Calculated properties

We ran r2SCAN on a C substitutional on S next to H in an interstitial position in 2H-WS₂ (P6₃/mmc) and found that its binding energy (positive if they attract) (C_S(-1) + H_i(0) → C_S–H_i(-1)) is 3.85 eV.
We ran HSE06+SOC on monoclinic Y₂SnSe₄ (C2/m) and found that its undoped Seebeck coefficient (best conducting, 600 K) is -22 μV/K, its undoped Seebeck coefficient (best conducting, 900 K) is -58 μV/K, its undoped Seebeck coefficient (second, 600 K) is -245 μV/K, its undoped Seebeck coefficient (second, 900 K) is -147 μV/K, its undoped Seebeck coefficient (third, 600 K) is -131 μV/K and its undoped Seebeck coefficient (third, 900 K) is -139 μV/K.